{"compound": "Cr3Si-type V₃Pt", "method": "DFT (r2SCAN)", "mean phonon frequency (V) [cm-1]": 220, "mean phonon frequency (Pt) [cm-1]": 124}